Within r²SCAN, lead tetroxide (Pb3O4) [Pbam] (biaxially strained by -0.75% in the (100) plane) is found to have a lattice parameter a of 6.980 Å, a cell length b of 9.873 Å, a length of lattice vector c of 3.423 Å, a mass per unit volume of 9.651 g/cc, an average nearest-neighbor distance of 2.221 Å and a shortest O nearest-neighbour distance of 2.160 Å. Measurements on unstrained Pb3O4 (minium, P42/mbc) find a density of 9.1 g/cm³ (given as specific gravity).
Within r²SCAN, ordered Si0.5Sn0.5 [Imm2] (4 GPa) is found to have a lattice parameter a of 4.180 Å, a cell length b of 7.200 Å, a length of lattice vector c of 7.159 Å, a mass per unit volume of 4.526 g/cc, an average nearest-neighbor distance of 2.436 Å and a shortest Si nearest-neighbour distance of 2.332 Å.